First-principles data

| Crystal | Space group | System | Theory | net spin moment [μB/atom] |
|---|---|---|---|---|
| Y5Zn2Bi | I4/mcm, tetragonal | - | DFT-r2SCAN | 0.04 |
| Fe2RhPt5 | Pbam, orthorhombic | - | DFT-r2SCAN | 1.21 |
| Na2Cu2CrTe4 | C2/m, monoclinic | - | DFT-r2SCAN | 0.00 |
| CoSnAs | Pmn2_1, orthorhombic | - | r2SCAN+rVV10 | 0.00 |
| Ca8P5 | Amm2, orthorhombic | - | r2SCAN+rVV10 | 0.08 |
| RbCuScF6 | P312, trigonal | - | DFT-r2SCAN | 0.11 |
| ordered BeSn0.5Si0.5As2 | P222_1, orthorhombic | - | r2SCAN+rVV10 | 0.00 |
| Ba7Al10 | R-3m, rhombohedral | - | DFT-r2SCAN | 0.04 |
| CoPt4Zn | P4/mmm, tetragonal | - | PBEsol+SOC | 0.42 |
| Mg2Al2Te2SeS2 | P-3m1, trigonal | - | r2SCAN+rVV10 | 0.00 |
| UGeSe | I4/mmm, tetragonal | under uniaxial strain of +1.5% in the [001] direction | LDA (VWN) | 0.60 |
| La3GaAl3 | C2/m, monoclinic | - | DFT-r2SCAN | 0.16 |